DFT results

Task: estimate the r2SCAN+rVV10 result for the (001) surface of Ba3Se4I2 in C2/c (ending in half a plane of Se over I).
Answer: E$_{surf}$ 0.48 J m⁻²

Task: estimate the rev-vdW-DF2 result for Cl2 Pt1 S2 in C2/m (remark: without LO-TO splitting).
Answer: maximum zone-center phonon frequency (no LO-TO splitting) 427 cm^-1

Q: What does r2SCAN give for the Ti-Zn compound TiZn$_{13}$ in C2/m?
A: The wavelength at the reflectance minimum is 600 nm and the dip reflectivity R$_{dip}$ is 64 %.

Task: estimate the r2SCAN and r2SCAN+rVV10 result for C$_{6}$H$_{3}$KN$_{2}$O$_{4}$ in Cc.
Answer: highest LO frequency of the IR-active modes 3210 cm^-1

Task: estimate the PBEsol result for Mg2 S5 Se1 Zn4 in P3m1.
Answer: Debye characteristic temperature from elastic data 323.8 K

Q: What does r2SCAN+rVV10 with HSE06 band edges give for Fm-3m NaCl(100) on P21/c Ca3WO6(001)?
A: The VBO (NaCl relative to Ca$_{3}$WO$_{6}$) is -0.901 eV and the CBO (NaCl relative to Ca$_{3}$WO$_{6}$) is 1.17 eV.

Q: What does AM05 give for Cl2 Cs1 I1 Li2 in I-42m (remark: doubtful)?
A: The hole effective mass (harmonic mean over directions) is 4.085 m₀.

Q: What does r2SCAN give for tungsten nitride (WN$_{2}$) in P6$_{4}$22?
A: The maximum e$_{31}$,f is 0.17 C m⁻² and the maximum piezoelectric energy-harvesting figure of merit (FOM) is 0.17 GPa.